- In3GaSe3S (Cm, No. 8), +1% uniaxial strain along [001]: rVV10 lowest Γ-point phonon frequency excluding acoustic modes (imaginary reported as negative) 41.18 cm-1
- La2AlSbTe6 (Cm, No. 8): rVV10 lowest Γ-point phonon frequency excluding acoustic modes (imaginary reported as negative) -52.37 cm-1